{"compound": "W2TaB2", "space_group": "P4/mbm", "method": "GGA-PBEsol", "electrical resistivity at 300 K [μΩ cm]": 31}